Computed values

Calculations on AgBiOS (#129) with r2SCAN with spin–orbit coupling (remark: The undoped crystal's own electrons and holes change the coefficient by 10 μV/K or more up to 10¹⁸ per cm³ at 600 K and up to 10¹⁹ at 900 K, and the second set's often at heavier doping and lower temperature too. Those values, of which some even have their sign reversed, hang on the gap, and on giving electrons and holes the same relaxation time. r2SCAN usually makes a gap too narrow. HSE06 gives these bands a gap of 1.12 eV) yield an intrinsic carrier concentration at 600 K of 7.5e+16 cm^-3 and an intrinsic carrier concentration at 900 K of 1.5e+18 cm^-3.
With r2SCAN with spin–orbit coupling, we obtain for K2PdBr4 (#123) (remark: The undoped crystal's own electrons and holes change the coefficient by 10 μV/K or more up to 10¹⁸ per cm³ at 900 K, and the second set's often at heavier doping and lower temperature too. Those values hang on the gap, and on giving electrons and holes the same relaxation time. r2SCAN usually makes a gap too narrow. HSE06 gives these bands a gap of 2.42 eV) an intrinsic carrier concentration at 900 K of 1.6e+17 cm^-3.
With HSE06 with spin–orbit coupling, we obtain for CuIn2PS2 (I-4m2) an intrinsic carrier concentration at 600 K of 1.6e+15 cm^-3 and an intrinsic carrier concentration at 900 K of 8.1e+16 cm^-3.
Calculations on Au3P11 (#8) with r2SCAN with spin–orbit coupling (remark: The undoped crystal's own electrons and holes change the coefficient by 10 μV/K or more up to 10¹⁸ per cm³ at 900 K, and the second set's often at heavier doping and lower temperature too. Those values hang on the gap, and on giving electrons and holes the same relaxation time. r2SCAN usually makes a gap too narrow. HSE06 gives these bands a gap of 1.06 eV) yield an intrinsic carrier concentration at 600 K of 7.3e+16 cm^-3 and an intrinsic carrier concentration at 900 K of 1.3e+18 cm^-3.
With r2SCAN with spin–orbit coupling, we obtain for CoAsS (#198) (remark: The undoped crystal's own electrons and holes change the coefficient by 10 μV/K or more up to 10¹⁸ per cm³ at 900 K, and the second set's often at heavier doping and lower temperature too. Those values hang on the gap, and on giving electrons and holes the same relaxation time. r2SCAN usually makes a gap too narrow. HSE06 gives these bands a gap of 1.72 eV) an intrinsic carrier concentration at 600 K of 1.3e+16 cm^-3 and an intrinsic carrier concentration at 900 K of 9.5e+17 cm^-3.
Calculations on ZnBeTe2 (#115) with r2SCAN with spin–orbit coupling yield an intrinsic carrier concentration at 900 K of 4.5e+14 cm^-3.
Calculations on RbBiS2 (#166) with r2SCAN with spin–orbit coupling (remark: The undoped crystal's own electrons and holes change the coefficient by 10 μV/K or more up to 10¹⁸ per cm³ at 900 K, and the second set's often at heavier doping and lower temperature too. Those values hang on the gap, and on giving electrons and holes the same relaxation time. r2SCAN usually makes a gap too narrow. HSE06 gives these bands a gap of 1.49 eV) yield an intrinsic carrier concentration at 900 K of 2e+17 cm^-3.
With r2SCAN with spin–orbit coupling, we obtain for ordered In0.75Al0.25As (#215) (remark: The undoped crystal's own electrons and holes change the coefficient by 10 μV/K or more up to 10¹⁸ per cm³ at 900 K, and the second set's often at heavier doping and lower temperature too. Those values hang on the gap, and on giving electrons and holes the same relaxation time. r2SCAN usually makes a gap too narrow. HSE06 gives these bands a gap of 0.93 eV) an intrinsic carrier concentration at 600 K of 1.4e+16 cm^-3 and an intrinsic carrier concentration at 900 K of 2.5e+17 cm^-3.
Calculations on ordered In2Se0.5S2.5 (#59) with r2SCAN with spin–orbit coupling (remark: The undoped crystal's own electrons and holes change the coefficient by 10 μV/K or more up to 10¹⁹ per cm³ at 900 K, and the second set's often at heavier doping and lower temperature too. Those values hang on the gap, and on giving electrons and holes the same relaxation time. r2SCAN usually makes a gap too narrow. HSE06 gives these bands a gap of 1.27 eV) yield an intrinsic carrier concentration at 600 K of 1.2e+16 cm^-3 and an intrinsic carrier concentration at 900 K of 3.5e+17 cm^-3.
Calculations on Hg3BeTe4 (#121) with r2SCAN with spin–orbit coupling (remark: The undoped crystal's own electrons and holes change the coefficient by 10 μV/K or more up to 10¹⁹ per cm³ at 600 K and up to 10¹⁹ at 900 K, and the second set's often at heavier doping and lower temperature too. Those values, of which some even have their sign reversed, hang on the gap, and on giving electrons and holes the same relaxation time. r2SCAN usually makes a gap too narrow. HSE06 gives these bands a gap of 0.60 eV) yield an intrinsic carrier concentration at room temperature of 1.3e+16 cm^-3, an intrinsic carrier concentration at 600 K of 4.3e+17 cm^-3 and an intrinsic carrier concentration at 900 K of 2e+18 cm^-3.
With r2SCAN with spin–orbit coupling, we obtain for O3-NaRhO2 (remark: The undoped crystal's own electrons and holes change the coefficient by 10 μV/K or more up to 10¹⁸ per cm³ at 900 K, and the second set's often at heavier doping and lower temperature too. Those values hang on the gap, and on giving electrons and holes the same relaxation time. r2SCAN usually makes a gap too narrow. HSE06 gives these bands a gap of 3.22 eV; The holes are so heavy that they may hop rather than move in bands, which the calculation assumes) an intrinsic carrier concentration at 900 K of 3.6e+16 cm^-3.
Calculations on CuCo4GaS8 (F-43m) with r2SCAN with spin–orbit coupling (remark: The undoped crystal's own electrons and holes change the coefficient by 10 μV/K or more up to 10¹⁸ per cm³ at 600 K and up to 10²⁰ at 900 K, and the second set's often at heavier doping and lower temperature too. Those values, of which some even have their sign reversed, hang on the gap, and on giving electrons and holes the same relaxation time. r2SCAN usually makes a gap too narrow. HSE06 gives these bands a gap of 1.56 eV) yield an intrinsic carrier concentration at 600 K of 2.5e+17 cm^-3 and an intrinsic carrier concentration at 900 K of 7.2e+18 cm^-3.
Calculations on K4CaU3O12 (#229) with r2SCAN with spin–orbit coupling yield an intrinsic carrier concentration at 900 K of 1.8e+16 cm^-3.
Calculations on TaS3 (#11) with r2SCAN with spin–orbit coupling (remark: The undoped crystal's own electrons and holes change the coefficient by 10 μV/K or more up to 10¹⁹ per cm³ at 300 K, up to 10²⁰ at 600 K and up to 10²⁰ at 900 K, and the second set's often at heavier doping and lower temperature too. Those values, of which some even have their sign reversed, hang on the gap, and on giving electrons and holes the same relaxation time. r2SCAN usually makes a gap too narrow. HSE06 gives these bands a gap of 0.49 eV) yield an intrinsic carrier concentration at room temperature of 2.2e+18 cm^-3, an intrinsic carrier concentration at 600 K of 2.9e+19 cm^-3 and an intrinsic carrier concentration at 900 K of 8.6e+19 cm^-3.
Calculations on ordered Hg0.25Cd0.75O (#31) with r2SCAN with spin–orbit coupling (remark: The undoped crystal's own electrons and holes change the coefficient by 10 μV/K or more up to 10²⁰ per cm³ at 300 K, up to 10²⁰ at 600 K and up to 10²¹ at 900 K, and the second set's often at heavier doping and lower temperature too. Those values, of which some even have their sign reversed, hang on the gap, and on giving electrons and holes the same relaxation time. r2SCAN usually makes a gap too narrow. HSE06 gives these bands a gap of 0.56 eV) yield an intrinsic carrier concentration at room temperature of 6e+18 cm^-3, an intrinsic carrier concentration at 600 K of 2.1e+19 cm^-3 and an intrinsic carrier concentration at 900 K of 4.4e+19 cm^-3.
With HSE06 with spin–orbit coupling, we obtain for Ir4Si5 (#11) an intrinsic carrier concentration at room temperature of 5.5e+21 cm^-3, an intrinsic carrier concentration at 600 K of 5.5e+21 cm^-3 and an intrinsic carrier concentration at 900 K of 5.5e+21 cm^-3.
Calculations on triclinic NbS3 with r2SCAN with spin–orbit coupling (remark: The undoped crystal's own electrons and holes change the coefficient by 10 μV/K or more up to 10¹⁹ per cm³ at 600 K and up to 10²⁰ at 900 K, and the second set's often at heavier doping and lower temperature too. Those values, of which some even have their sign reversed, hang on the gap, and on giving electrons and holes the same relaxation time. r2SCAN usually makes a gap too narrow. HSE06 gives these bands a gap of 1.09 eV) yield an intrinsic carrier concentration at room temperature of 1.1e+16 cm^-3, an intrinsic carrier concentration at 600 K of 3e+18 cm^-3 and an intrinsic carrier concentration at 900 K of 2.5e+19 cm^-3.
With HSE06 with spin–orbit coupling, we obtain for half-Heusler TiPdSn (#216) an intrinsic carrier concentration at 600 K of 2.7e+17 cm^-3 and an intrinsic carrier concentration at 900 K of 5e+18 cm^-3.
With HSE06 with spin–orbit coupling, we obtain for GeSi2As3 (#12) an intrinsic carrier concentration at 600 K of 5.3e+14 cm^-3 and an intrinsic carrier concentration at 900 K of 5.2e+16 cm^-3.
Calculations on Bi2Te2S (#11) with r2SCAN with spin–orbit coupling (remark: The undoped crystal's own electrons and holes change the coefficient by 10 μV/K or more up to 10¹⁹ per cm³ at 300 K, up to 10²⁰ at 600 K and up to 10²¹ at 900 K, and the second set's often at heavier doping and lower temperature too. Those values, of which some even have their sign reversed, hang on the gap, and on giving electrons and holes the same relaxation time. r2SCAN usually makes a gap too narrow. HSE06 gives these bands a gap of 0.18 eV) yield an intrinsic carrier concentration at room temperature of 3.9e+18 cm^-3, an intrinsic carrier concentration at 600 K of 3.3e+19 cm^-3 and an intrinsic carrier concentration at 900 K of 9.8e+19 cm^-3.
With r2SCAN with spin–orbit coupling, we obtain for Y2Se2S (#63) (remark: The undoped crystal's own electrons and holes change the coefficient by 10 μV/K or more up to 10¹⁸ per cm³ at 900 K, and the second set's often at heavier doping and lower temperature too. Those values hang on the gap, and on giving electrons and holes the same relaxation time. r2SCAN usually makes a gap too narrow. HSE06 gives these bands a gap of 1.27 eV) an intrinsic carrier concentration at 600 K of 7.1e+15 cm^-3 and an intrinsic carrier concentration at 900 K of 2.4e+17 cm^-3.
With HSE06 with spin–orbit coupling, we obtain for Ag2HgGeSe2S2 (#42) an intrinsic carrier concentration at 600 K of 7.6e+15 cm^-3 and an intrinsic carrier concentration at 900 K of 2.4e+17 cm^-3.
Calculations on TlMo3Te3 (#176) with r2SCAN with spin–orbit coupling (remark: The undoped crystal's own electrons and holes change the coefficient by 10 μV/K or more up to 10²⁰ per cm³ at 300 K, up to 10²⁰ at 600 K and up to 10²⁰ at 900 K, and the second set's often at heavier doping and lower temperature too. Those values, of which some even have their sign reversed, hang on the overlap, and on giving electrons and holes the same relaxation time. r2SCAN can close a real gap. HSE06 gives these bands no gap) yield an intrinsic carrier concentration at room temperature of 5.4e+19 cm^-3, an intrinsic carrier concentration at 600 K of 9.1e+19 cm^-3 and an intrinsic carrier concentration at 900 K of 1.5e+20 cm^-3.
Calculations on chalcopyrite CdSnP2 (#122) with HSE06 with spin–orbit coupling yield an intrinsic carrier concentration at 900 K of 7.3e+15 cm^-3.
With r2SCAN with spin–orbit coupling, we obtain for HgCdS2 (Pna21) (remark: The undoped crystal's own electrons and holes change the coefficient by 10 μV/K or more up to 10¹⁹ per cm³ at 900 K, and the second set's often at heavier doping and lower temperature too. Those values hang on the gap, and on giving electrons and holes the same relaxation time. r2SCAN usually makes a gap too narrow. HSE06 gives these bands a gap of 1.33 eV) an intrinsic carrier concentration at 600 K of 1.6e+16 cm^-3 and an intrinsic carrier concentration at 900 K of 3.4e+17 cm^-3.
With HSE06 with spin–orbit coupling, we obtain for ordered Mg0.5Hg0.5Te (#115) an intrinsic carrier concentration at 600 K of 2e+14 cm^-3 and an intrinsic carrier concentration at 900 K of 1.7e+16 cm^-3.